Calculated properties

r2SCAN, harmonic gives CaPrCo₄P₄ [No. 123] a top of the phonon spectrum by r2SCAN of 399 cm⁻¹, a lowest phonon among the waves that double the cell (negative if imaginary) by r2SCAN of 61 cm⁻¹, a ratio of the lowest phonon gap's upper edge to its lower (1 if there is no gap) by r2SCAN of 1.21 and a harmonic heat capacity per volume at 298 K by r2SCAN of 2.49 MJ/(m³·K).